First-principles data

Calculations on WMnRuAl (F-43m, no. 216) with DFT-r2SCAN yield an energy above the hull (EAH) of 134 meV per atom, an energy of cohesion of 5.54 eV per atom, a density of states at the Fermi energy of 0.14 per eV per atom, a γ_band of 1.32 mJ/(mol K²), a crystallographic density Dx of 11.41 g/cm^3 and a DFT+SOC formation energy of -0.262 eV per atom.